Calculated properties

[r2SCAN meta-GGA] tetragonal CoLaSi3 (#107) (remark: without LO-TO splitting): highest zone-center phonon frequency = 353 cm⁻¹
[r2SCAN meta-GGA] trigonal Sn2TiBa3O9 (#164): electron density of states mass = 0.59 m_e, effective density of conduction states at 300 K = 1.1e+19 per cm³, distance to the next conduction band = 0.15 eV, hole mass = 1.9 m_e, hole density of states mass = 6.4 m_e, effective density of valence states at 300 K = 4.1e+20 per cm³
[r2SCAN meta-GGA] Li5PuO6 (C2/m): hole mass (along [10−1]) = 0.98 m_e, hole mass (along b) = 4.0 m_e, hole mass (along [101]) = 5.0 m_e
[HSE06 hybrid DFT] hexagonal NdPO4 (remark: 4f levels left out): calculated band gap = 7.03 eV
[HSE06 hybrid DFT] NaGaGe2O6 (C2/c): net magnetic moment = 0.00 μB per atom
[r2SCAN+rVV10] monoclinic Al2Ga3As3Sb2 (#8), (010) face, 6.2 Å film: surface energy = 0.83 J/m²
[r2SCAN+rVV10] rhombohedral Y3La4CaTe8 (#166): width of hyperbolic range = 0.00 eV, mean interband ε2 from 800 to 2500 nm = 3.7
[r2SCAN meta-GGA] cubic VMgRbO4 (#216): mean electron effective mass = 3.30 electron masses
[r2SCAN+SOC] orthorhombic BaGeOF4 (#57), CB electrons: Seebeck coefficient at 600 K (doping 1e+18 per cm³) = -514 μV/K, Seebeck coefficient at 600 K (doping 1e+19 per cm³) = -318 μV/K, Seebeck coefficient at 600 K (doping 1e+20 per cm³) = -140 μV/K
[GAM] Y2MnS4 (Cmc21), neutral Y vacancy (7-fold site), 28-atom cell (remark: not the ground state): calculated widest gap near the Fermi level = 0.569 eV, calculated gap between filled and empty levels = 0.000 eV
[r2SCAN+rVV10] monoclinic C6H5N3 (#11): elastic constant (C11) = 14.3 GPa, elastic constant (C12) = 7.9 GPa, elastic constant (C13) = 12.4 GPa, elastic constant (C22) = 37.6 GPa, elastic constant (C23) = 12.1 GPa, elastic constant (C33) = 33.3 GPa
[r2SCAN+rVV10 and r2SCAN] monoclinic NH4BAsO4F (#9): strongest infrared line = 900 cm-1, strongest infrared line's intensity = 1258 km/mol, total infrared intensity = 8977 km/mol, highest polar longitudinal frequency = 3497 cm-1
[rev-vdW-DF2] hexagonal SnTaS4 (#187): volume = 20.8 Å³ per atom
[HISS] monoclinic Zn3Hg4Te7 (#8), point defect Va(Te)× (site 2 of 7), 42-atom cell: calculated widest gap near the Fermi level = 0.735 eV, calculated gap between filled and empty levels = 0.735 eV
[r2SCAN with HSE06 band edges] trigonal Zn2Sr2O2SeS (#156), point defect Fe(Zn), site 1c at 2/3 1/3 0.26: transition level above valence band (+1/0) = 1.17 eV, transition level below conduction band (+1/0) = 1.93 eV, transition level above valence band (0/-1) = 3.01 eV, transition level below conduction band (0/-1) = 0.09 eV
[r2SCAN meta-GGA] hexagonal SnYO2N (#185): bulk modulus = 171 GPa
[r2SCAN meta-GGA] Al-Li-O glass (cation ratio Al:Li = 66:34) (remark: a learned potential made the glass): static dielectric constant = 8.065
[r2SCAN meta-GGA] Y3Co (Pnma), (010) surface, ending in Y over YCo: outer atoms move out from slab middle (Y) = -0.20 Å
[r2SCAN meta-GGA] rhombohedral Ce3Cm5N8 (#166): sizes of spin moments (with spin-orbit coupling, Ce) = 0.48 μB, sizes of spin moments (with spin-orbit coupling, Cm) = 6.31 μB
[r2SCAN with HSE06 band edges] crystalline Mo3Hf/HfO2, interfacial oxygen 2 nm⁻² (remark: a learned potential made the glass; doubtful): hole barrier = 4.019 eV
[r2SCAN+rVV10] tetragonal SnO2 (110)/tetragonal BaTe3 (100) interface: work of separation = 0.75 J/m², shortest distance across = 1.97 Å, interface dipole = 0.90 eV
[r2SCAN+rVV10] TiSi2 (010) [Cmcm]/cubic CaS (100) interface (remark: this method failed a lab check: work of separation): work of separation = 0.87 J/m²
[HSE06 hybrid DFT] orthorhombic RuGe2 (#58), on the lattice of PtGe2 (remark: without LO-TO splitting): highest zone-center phonon frequency = 354 cm⁻¹
[r2SCAN meta-GGA] cubic InCuCoTi (#216) (remark: metallic, and in good metals electrons carry most of the heat): bulk over shear modulus = 2.00, longitudinal sound speed = 5.31 km/s, transverse sound speed = 2.91 km/s, mean sound speed = 3.24 km/s, Debye temperature = 395 K, minimum lattice thermal conductivity = 1.0 W/(m K)